BAl<sub>4</sub>P<sub>4</sub>As (space group R3m, No. 160) was studied in PBEsol, where its theoretical E<sub>gap</sub> equals 0.64 eV.

Within HSE06, PtN<sub>2</sub>Se<sub>2</sub> (space group C2/m, No. 12) is found to have a theoretical E<sub>gap</sub> of 1.99 eV.